Computed values

* Sc2Ti2Ge2N (I4/mmm): r²SCAN Ti–N nearest-neighbor distance 2.01 Å, Sc–N nearest-neighbor distance 2.32 Å, Ti–Ge nearest-neighbor distance 2.80 Å
* Co3Fe13 (P4/mmm): r²SCAN volume 11.5 Å3/atom
* BaMgAg2In2 (P-3m1): SG4 volume 25.7 Å3/atom
* Ca2SrBN3 (P4/mmm): r2SCAN shifted to the HSE06 gap calculated blueshift of the absorption onset from the bandgap 1.01 eV, energy at which direct absorption first reaches 10 per micrometre 2.60 eV, direct absorption coefficient at 589 nm 2.7 per μm, maximum theoretical PV efficiency for a 0.5-micrometer-thick absorber (direct absorption only) 10.5 %